Simulation summary

| crystal | symmetry | system | method | remark | result |
|---|---|---|---|---|---|
| Hf3Pd4P4 | Pm | - | r2SCAN | - | ρ × λ (worst axis) 227 ×10⁻¹⁶ Ω m² |
| Ca4Rh3H12 | #229 | - | r2SCAN | - | occupation n_4d per Rh atom 8.6; EF-referenced center of mass of the occupied Rh 4d partial DOS -3.60 eV; occupation n_1s per H atom 1.3; EF-referenced center of mass of the occupied H 1s partial DOS -6.01 eV |
| Hg16Be16OTe31 | #5 | - | HSEsol | - | formation energy from the elements -0.40 eV per atom |
| Cu2HfP2 | #164 | under 2 GPa | PBEsol | without LO-TO splitting | highest Γ-point phonon frequency 364 cm⁻¹ |